First-principles data

[PBEsol+DMFT] PdC2 in Pa-3: electronic specific heat coefficient = 2.025 mJ/(mol K²)
[r2SCAN] PbTcO4 in P21/c: energy above hull (E_hull) = 65 meV/atom, E_coh = 4.85 eV per atom, electronic density of states at the Fermi level N(EF) = 0.14 per eV per atom, bare Sommerfeld coefficient = 1.98 mJ/(mol K²), calculated density = 6.74 g/cm3, formation energy E_f calculated with spin–orbit coupling (SOC) = -1.391 eV per atom